DFT-r2SCAN run on Rh6SnSb in Fm-3m finished: superconducting gap = 0.12 meV, gap spread = 73 %, London penetration depth = 62 nm, coherence length = 380 nm, Sommerfeld coefficient with phonon enhancement = 23 mJ/(K² mol of formula units), states of both spins at Fermi level = 0.85 per eV per atom
DFT-r2SCAN run on YPd2Al in P6_3/mmc finished: superconducting gap = 0.028 meV, London penetration depth = 45 nm, coherence length = 3100 nm, Sommerfeld coefficient with phonon enhancement = 7.8 mJ/(K² mol of formula units), states of both spins at Fermi level = 0.60 per eV per atom, plasma energy = 5.2 eV